Calculated properties

crystal  space group  method  mean net atomic charge of Ge from Bader analysis [e]  mean net atomic charge of P from Bader analysis [e]  mean net atomic charge of Se from Bader analysis [e]
GeP₂Se₆  R3, No. 146  r2SCAN+rVV10  1.01  0.39  -0.30